Simulation summary

| Crystal | Symmetry | Theory | Remark | Result |
|---|---|---|---|---|
| BaPtIrGe2 | I-4m2 | r²SCAN+SOC | - | unit cell volume 219.5 Å³; number of atoms in the cell 10 |
| HfZr5N6 | C2/m | DFT-PBE | - | volume of the conventional unit cell (24 atoms) 289.5 Å³ |
| rhombohedral COZr2 | R-3m | DFT (LDA) | - | unit cell volume (hexagonal axes, 12 atoms) 144.9 Å³ |
| Fe(OH)3·H2O | Pc | r²SCAN+U+rVV10 | - | unit-cell volume (Z = 2) 143.6 Å³; volume per atom 7.180 Å³ |
| orthorhombic Mg2O3V | Immm | PET-OMat-S (machine-learned potential) | - | unit cell volume 121.0 Å³; number of atoms in the cell 12; volume per atom 10.09 Å³ |
| Ni2NbAl | Fm-3m | hybrid DFT (HSE06) | - | cell volume V 209.3 Å³; number of atoms in the cell 16; volume per atom 13.08 Å³ |
| InGa2Al2P5 | C222 | DFT-PBEsol | doubtful: it relaxed to a cell whose proportions differ from the given one's by over 8% | volume of the unit cell 848.4 Å³; number of formula units Z 4; volume per atom 21.21 Å³ |
| rhombohedral CCaN2 | R-3m | DFT (r2SCAN) | - | unit cell volume (hexagonal axes, Z = 3) 174.3 Å³ |
| rhombohedral Cd3HgSSe3 | R3m | DFT-PBEsol | - | cell volume (hexagonal axes) 657.7 Å³; number of atoms in the cell 24 |
| Pb6CdSnTe8 | P2/m | DFT (r2SCAN) | - | cell volume V (16 atoms) 538.9 Å³ |
| RbBaAsSe4 | Pnma | r²SCAN+rVV10 | - | cell volume (Z = 4) 914.2 Å³; volume per atom 32.65 Å³ |
| trigonal F12P2Ra | P-3m1 | r²SCAN+rVV10 | - | unit cell volume 206.2 Å³; number of atoms in the cell 15 |
| L21 HfPd2Sn | - | MACE-MPA-0 (machine-learned potential) | - | unit cell volume 287.7 Å³; number of atoms in the cell 16 |
| TiGaN2 | R3m | DFT (r2SCAN) | - | unit cell volume (hexagonal axes, 24 atoms) 282.0 Å³; volume per atom 11.75 Å³ |
| kagome-staircase Ni3O8V2 | - | r²SCAN0 | - | unit-cell volume 546.5 Å³; number of formula units Z 4 |
| orthorhombic CdHg3S2Te2 | Cmm2 | SevenNet-0 (machine-learned potential) | - | conventional cell volume (16 atoms) 506.5 Å³ |